First-principles data

Task: estimate the r2SCAN+U result for Sr3Mn2O6 in I4/mmm.
Answer: ab-plane effective electron mass 0.76 mₑ

Task: estimate the r2SCAN+rVV10 result for C₁₁H₁₅N₅O₃S in P2₁.
Answer: conduction-band effective mass along c 12 mₑ and me* along b 20 mₑ

Task: estimate the r2SCAN+U+rVV10 result for Cl₂CrCs₂I₂ in Cmce.
Answer: conduction-band effective mass along c 2.8 mₑ, electron effective mass along [100] 3.1 mₑ and me* along b 5.0 mₑ

Task: estimate the r2SCAN+rVV10 result for F₂HgN₂ in C2/m.
Answer: me* along b 0.65 mₑ, conduction-band effective mass at 4° from the a axis 0.66 mₑ and me* (4° from c*) 8.8 mₑ